First-principles data

Q: What does PBEsol give for arsenopyrite-type FeSbS?
A: The cell volume V (Z = 4) is 191.6 Å³ and the volume per atom is 15.97 Å³.

Task: estimate the r2SCAN result for NaBaOH in P4/nmm.
Answer: unit cell volume 137.4 Å³ and number of atoms in the cell 8

Task: estimate the HSE06 result for spinel Sn$_{3}$N$_{4}$.
Answer: unit cell volume 728.9 Å³ and number of atoms in the cell 56

Q: What does r2SCAN give for Zr2Be2S in P-6m2?
A: The cell volume V is 76.90 Å³, the number of formula units Z is 1 and the volume per atom is 15.38 Å³.

Q: What does r2SCAN give for SrCrCoPdP$_{3}$ in P2$_{1}$/m?
A: The unit cell volume (14 atoms) is 242.6 Å³.

Task: estimate the r2SCAN+U result for Li$_{3}$Ti$_{3}$VO$_{8}$ in C2/m.
Answer: unit-cell volume (Z = 2) 296.7 Å³

Q: What does GFN1-xTB (tight binding) give for In$_{4}$AsP$_{3}$ in P-43m?
A: The conventional cell volume is 215.4 Å³ and the number of atoms in the cell is 8.

Task: estimate the MACE-MPA-0 (machine-learned potential) result for MgMn$_{3}$V$_{4}$O$_{12}$ in Im-3.
Answer: cell volume V (Z = 2) 419.4 Å³ and volume per atom 10.49 Å³

Task: estimate the r2SCAN result for NaCdP in Pnma.
Answer: unit-cell volume (12 atoms) 250.7 Å³

Q: What does r2SCAN+rVV10 give for HfGeSi in F222?
A: The cell volume V is 399.1 Å³ and the number of atoms in the cell is 24.

Q: What does LAK give for VN in P6$_{3}$/mmc?
A: The volume of the unit cell (Z = 2) is 34.87 Å³.

Q: What does HISS give for NbTaMo$_{4}$ in P3m1?
A: The unit cell volume is 96.33 Å³ and the number of formula units Z is 1.

Task: estimate the r2SCAN+U result for NiSc2O5 in C2/c.
Answer: cell volume V (Z = 4) 341.1 Å³

Q: What does r2SCAN give for ZnGaSnSb$_{3}$ in Imm2?
A: The unit-cell volume (12 atoms) is 369.0 Å³.

Task: estimate the TM result for MgHgGe2P4 in I-4.
Answer: unit cell volume (16 atoms) 350.6 Å³

Task: estimate the PBE result for LaIn$_{3}$ in Pm-3m.
Answer: unit-cell volume (4 atoms) 110.3 Å³